* Ni6Ca2P3 in P-62m, No. 189: r2SCAN spectral width of the hyperbolic regime 0.00 eV, mean interband ε″ (800–2500 nm) 37
* InCa2 in Pnma, No. 62: r2SCAN spectral width of the hyperbolic regime 0.00 eV, mean interband ε″ (800–2500 nm) 30
* BiAu4Ca3 in R-3m, No. 166: r2SCAN spectral width of the hyperbolic regime 0.00 eV, mean interband ε″ (800–2500 nm) 41
* Ca2NiCu4Ga3 in P-4m2: r2SCAN spectral width of the hyperbolic regime 0.00 eV, mean interband ε″ (800–2500 nm) 35
* In2Zn2Ba in I4/mmm, No. 139: r2SCAN spectral width of the hyperbolic regime 0.00 eV, mean interband ε″ (800–2500 nm) 22
* SnPt2CaSi in P4/nmm, No. 129: r2SCAN spectral width of the hyperbolic regime 0.00 eV, mean interband ε″ (800–2500 nm) 33
* BaAg2AsTe4 in I222: r²SCAN+rVV10 spectral width of the hyperbolic regime 0.00 eV, mean interband ε″ (800–2500 nm) 5.4
* In4AgPtSr2 in Amm2, No. 38: r2SCAN spectral width of the hyperbolic regime 0.00 eV, mean interband ε″ (800–2500 nm) 33
* AgNi2La4 in Cmcm, No. 63: r2SCAN spectral width of the hyperbolic regime 0.00 eV, mean interband ε″ (800–2500 nm) 50
* Sn5In4Mg4 in I4/m, No. 87: r2SCAN spectral width of the hyperbolic regime 0.00 eV, mean interband ε″ (800–2500 nm) 94
* Ga4In5Ag in P4/mmm, No. 123: r2SCAN spectral width of the hyperbolic regime 0.00 eV, mean interband ε″ (800–2500 nm) 76
* GaZn4Ca5 in P4/mmm, No. 123: r2SCAN spectral width of the hyperbolic regime 0.00 eV, mean interband ε″ (800–2500 nm) 14
* AlNi6Mn in P4/mmm, No. 123: r2SCAN spectral width of the hyperbolic regime 0.00 eV, mean interband ε″ (800–2500 nm) 34
* Al4Mg7La3 in C2/m, No. 12: r2SCAN spectral width of the hyperbolic regime 0.00 eV, mean interband ε″ (800–2500 nm) 43
* Au4CaSr in P6/mmm, No. 191: r2SCAN spectral width of the hyperbolic regime 0.25 eV, mean interband ε″ (800–2500 nm) 7.5
* Zn4NiSc in C2/m, No. 12: r2SCAN spectral width of the hyperbolic regime 0.00 eV, mean interband ε″ (800–2500 nm) 46